Computed values

[DFT (r2SCAN)] hexagonal HfMgN4Zr2 in P63/mmc: unit cell volume = 185.9 Å³, number of formula units Z = 2
[MS-B86bl] cubic AsCoCu in F-43m: unit cell volume = 163.9 Å³, number of formula units Z = 4
[MACE-MPA-0 (machine-learned potential)] tetragonal GaMg8 in I4/mmm: unit cell volume (Z = 2) = 395.8 Å³
[DFT (r2SCAN)] cubic FeIrTaZn in F-43m: unit cell volume (16 atoms) = 221.1 Å³
[rev-vdW-DF2] orthorhombic lutetium tritelluride (LuTe3) in Cmcm: unit cell volume = 466.6 Å³, number of formula units Z = 4, volume per atom = 29.16 Å³
[DFT (r2SCAN)] CrTiO4 in Cmmm: unit cell volume (Z = 2) = 119.8 Å³, volume per atom = 9.980 Å³
[PET-OMAD-S (machine-learned potential)] C15 Mo2Zr in Fd-3m: unit cell volume (24 atoms) = 427.0 Å³
[DFT (LDA)] cubic disodium oxide (Na2O) in Pn-3m: unit cell volume (6 atoms) = 118.5 Å³, volume per atom = 19.75 Å³